Simulation summary

crystal & space group & system & functional & remark & result \\
\hline
PtOF2 & Pca21 & F on O's site & r2SCAN+rVV10 with HSE06 band edges & - & emission FWHM at 300 K for hole capture in charge state 0 0.30 eV \\
sulvanite-type copper tantalum sulfide & #215 & interstitial sulfur & r2SCAN with HSE06 band edges & - & free-to-bound emission linewidth at 300 K (electron capture in charge state +1) 0.22 eV \\
CdGa4P4S & R3m & Cd vacancy & r2SCAN with HSE06 band edges & further charges may be stable & free-to-bound emission linewidth at 300 K (electron capture in charge state -1) 0.35 eV \\
ZnCdTe$_2$ & #115 & vanadium incorporated on the zinc sublattice & r2SCAN+rVV10 with HSE06 band edges & - & free-to-bound emission linewidth at 300 K (electron capture in charge state +1) 0.28 eV \\